DFT results

Compound & Space group & Method & Result \\
\hline
rhombohedral AlIn4PSb4 & R3m, No. 160 & PBEsol & unit-cell volume (hexagonal axes, 30 atoms) 947.0 Å³ \\
monoclinic Al2CuAg & Cm, No. 8 & r2SCAN & cell volume V 118.8 Å³; number of atoms in the cell 8 \\
monoclinic GaAuNa2F6 & C2/m, No. 12 & PET-MAD-S 1.6 (machine-learned potential) & volume of the unit cell 283.6 Å³; number of formula units Z 2 \\
K3MoN3 & C2/m & r2SCAN & cell volume V 561.7 Å³; number of formula units Z 4; volume per atom 20.06 Å³ \\
B4N2PBi & Cm & r2SCAN & unit-cell volume (Z = 2) 214.7 Å³ \\
monoclinic In2Te2S3 & C2/m, No. 12 & r2SCAN+D3(BJ) & cell volume 395.8 Å³; number of atoms in the cell 14 \\
tetragonal PrSbTe & P4/nmm, No. 129 & r2SCAN & volume of the conventional unit cell (Z = 2) 184.1 Å³ \\
Na4RuO4 & I4/m & r2SCAN & conventional cell volume (18 atoms) 234.9 Å³ \\